Computed values

crystal	symmetry	theory	result
calcite-type GaBO3	R-3c	DFT (PBE)	volume of the conventional unit cell (hexagonal axes) 268.2 Å³; number of atoms in the cell 30; volume per atom 8.939 Å³
N1 Sb1 Ti3	Pm-3m	r2SCAN meta-GGA	volume of the conventional unit cell (Z = 1) 74.10 Å³
Hg2 S2 Se3 Zn3	R3m	DFT (PBEsol)	cell volume V (hexagonal axes) 704.6 Å³; number of formula units Z 3
V2Mn3Si	R-3m	DFT (PBEsol)	volume of the conventional unit cell (hexagonal axes) 210.0 Å³; number of formula units Z 3; volume per atom 11.67 Å³